First-principles data

formula, space group, system, theory, result
CuAu-ordered copper aluminium disulphide, -, evaluated at temperature T = 600 K, r²SCAN, lattice thermal conductivity 4.7 W/(m K); isotopically pure lattice thermal conductivity 4.7 W/(m K); lattice thermal conductivity in 100 nm grains 2.7 W/(m K); lattice thermal diffusivity 2.1 mm²/s; isochoric heat capacity 2.18 MJ/(m³ K); heat capacity weighted anharmonic linewidth percent of frequency 5.9
monoclinic Cu2As4S3Cl2, No. 11, -, r²SCAN+rVV10, energy above hull 33 meV/atom; cohesive energy 3.30 eV/atom; density 4.05 g/cm³